DFT results

We ran PET-OMat-S+D3(BJ) (machine-learned potential) on a 2D sheet of BiSbSe3 (parallel-stacked bilayer with Se directly above non-interfacial Se) and found that its interlayer binding energy of the bilayer is 0.365 J/m^2. When HgMgSe2 (No. 160) is calculated with DFT (LDA), the calculated Eg^dir is 0.327 eV. We ran DFT (LDA) on alpha-cesium lead iodide (No. 221) (pressurized to 0.5 GPa) and found that its minimum optical phonon frequency ω_min at the Γ point (imaginary modes negative) is -28.68 cm^-1. When Sr7Hg4Cd3 (No. 123) is calculated with DFT (r2SCAN), the formation energy is -0.48 eV/atom. Measurements on NaCl (Fm-3m) find a C44 of 12.6 GPa (single crystal, 298 K, adiabatic), a Poisson's ratio of 0.248 (isotropic-solid value), a longitudinal speed of sound of 4.6 km/s (halite), a transverse speed of sound of 2.603 km/s (rock salt, 295 K, Hill average of measured single-crystal constants, ultrasonic pulse) and a Debye temperature of 320 K (from elastic constants). When rock-salt NaCl (Fm-3m) is calculated with DFT (PBEsol), the single-crystal elastic constant C44 is 11.93 GPa, the VRH Poisson's ratio is 0.254, the longitudinal wave velocity of the polycrystalline aggregate is 4.581 km s⁻¹, the vt (polycrystal) is 2.631 km s⁻¹ and the Debye temperature (elastic) is 310.1 K. In experiments on CrB (orthorhombic, Cmcm), the density is 6.17 g/cm³. We ran DFT (PBE) on chromium monoboride (No. 62) and found that its crystal density is 6.22 g/cm³, its formation energy with respect to competing phases is 36 meV per atom, its atomization energy per atom is 5.68 eV/atom and its DOS at the Fermi level is 0.82 per eV per atom. We ran DFT (r2SCAN) on HfNi2Si2 (No. 139) and found that its formation energy is -0.77 eV/atom. When RuCoAl2 (No. 139) is calculated with DFT (PBE), the atomic volume is 12.7 Å³/atom. Measurements on InN (wurtzite, P63mc) find a bulk modulus of 126 GPa. We ran DFT (PBEsol) on zinc-blende indium nitride and found that its bulk modulus is 135 GPa. We ran hybrid DFT (HSE06) on RbCdAs (No. 129) and found that its calculated minimum direct band gap is 0.89 eV. When ZrSi7C8 (P3m1) is calculated with SevenNet-0 (machine-learned potential), the atomic volume is 11.2 Å³/atom. When NaCaCu2P2 (P-3m1) is calculated with r2SCAN with the coupling to phonons, the electronic heat capacity coefficient γel (r2SCAN functional) is 3.25 mJ/(mol K²). When GaBAs2 (No. 122) is calculated with DFT (PBEsol), the crystal density is 5.432 g/cm³, the mean NN distance is 2.183 Å, the unit-cell edge length a is 5.262 Å, the lattice parameter c is 10.18 Å and the mean bond length between the B site and its 4 nearest neighbours is 2.102 Å. We ran a learned potential, which relaxed it where DFT didn't on CaReH8 (No. 107) and found that its equilibrium volume predicted by a machine-learned interatomic potential is 8.81 Å³/atom, its formation energy of the structure optimised solely with a machine-learnt potential is -0.090 eV/atom and its MLIP E_hull (MLIP-relaxed structure) is 115 meV per atom. When TlLaOSe (No. 11) is calculated with DFT (r2SCAN), the crystal density is 7.11 g/cm³, the formation energy with respect to competing phases is 32 meV per atom and the atomization energy per atom is 5.11 eV/atom. As measured, unstrained ZrB2 (P6/mmm) has a resistivity of 9.2 μΩ cm (298 K). When AlB2-type zirconium diboride (under uniaxial strain of +1.6% in the [11-20] direction) is calculated with DFT (PBEsol), the intrinsic resistivity at 300 K is 5.1 μΩ·cm.